Within r²SCAN, orthorhombic Ca₇IrN₆ [Ibam] is found to have a Curie-Weiss temperature θCW of -366 K.